Calculated properties

Compound; Space group; Theory; Remark; Result
EuNiGe₃; I4mm, no. 107; PET-OMat-S (machine-learned potential); -; "cell volume V 188.0 Å³; number of atoms in the cell 10"
K2PtCl6-type Rb₂WCl₆; -; vdW-DF-cx; -; "cell volume V 946.9 Å³; number of atoms in the cell 36"
Nb2VAl3; C2/m; DFT (PBEsol); -; "unit cell volume (Z = 2) 186.9 Å³; volume per atom 15.58 Å³"
GaAlP2; I-42d; DFT (PBEsol); -; unit cell volume (16 atoms) 324.7 Å³
AlNbO4; P-4m2; PET-OMAD-S (machine-learned potential); -; "unit cell volume 58.63 Å³; number of formula units Z 1"
zinc-blende gallium arsenide; -; PBE+D4; -; "unit cell volume 181.7 Å³; number of atoms in the cell 8; volume per atom 22.72 Å³"
CsTl₂NbS₄; I4̄2m, no. 121; hybrid DFT (HSE06); -; "unit cell volume 518.3 Å³; number of atoms in the cell 16"
LuAP; Imma, no. 74; r2SCAN+D3(BJ)-ATM; -; "conventional cell volume (20 atoms) 197.1 Å³; volume per atom 9.855 Å³"
zirconium disulfide; R3̄m, no. 166; HSE06+D3(BJ); -; "cell volume (hexagonal axes, 27 atoms) 582.1 Å³; volume per atom 21.56 Å³"
HgV₄O₁₀; C2/m, no. 12; r2SCAN+U; -; "unit cell volume (60 atoms) 781.8 Å³; volume per atom 13.03 Å³"
Li2MnAuF8; P-1; r2SCAN+U+rVV10; -; "volume of the unit cell 138.5 Å³; number of atoms in the cell 12"
cubic potassium zinc fluoride; -; WC; -; unit cell volume (5 atoms) 66.46 Å³
AgIn₂AsS₂; I4̄m2, no. 119; mBEEF; -; "unit cell volume 315.6 Å³; number of atoms in the cell 12; volume per atom 26.30 Å³"
AgInTe2; R3m; DFT (PBE); -; "unit cell volume (hexagonal axes) 423.1 Å³; number of formula units Z 3; volume per atom 35.26 Å³"
Ga₅P₂As₂Sb; R3m, no. 160; PET-OMAD-S (machine-learned potential); -; "unit-cell volume (hexagonal axes) 680.7 Å³; number of formula units Z 3"
Ag₈BC₃; Pm3̄m, no. 221; PET-OMAD-S (machine-learned potential); -; unit cell volume (12 atoms) 168.0 Å³
NdMgNi₄; F4̄3m, no. 216; DFT (r2SCAN); -; unit-cell volume (24 atoms) 346.1 Å³
SrCaAlNbO₆; F4̄3m, no. 216; TM; -; unit-cell volume (Z = 4) 462.9 Å³
1T-HfSe2; P-3m1; PBE+D3(BJ); -; "volume of the conventional unit cell 72.64 Å³; number of atoms in the cell 3"
AgCo₄MnTe₇Se; R3m, no. 160; DFT (PBEsol); -; volume of the conventional unit cell (hexagonal axes, 42 atoms) 911.8 Å³
Zr₂V₂Cu₃AgGa₈; Fmm2, no. 42; DFT (r2SCAN); doubtful: the cells may be in different spin or electronic states, so their differences needn't come from the stated change; "volume of the unit cell 994.4 Å³; number of atoms in the cell 64; volume per atom 15.54 Å³"
CsCuF₅; Cc, no. 9; DFT (r2SCAN); -; "unit cell volume 481.0 Å³; number of formula units Z 4"
In₂Ga₃Al₂As₇; R3m, no. 160; PET-MAD-S 1.6 (machine-learned potential); -; "unit cell volume (hexagonal axes, Z = 3) 1026 Å³; volume per atom 24.42 Å³"
ZrPd6Au2; C2/m; DFT (r2SCAN); -; "volume of the unit cell 288.0 Å³; number of atoms in the cell 18; volume per atom 16.00 Å³"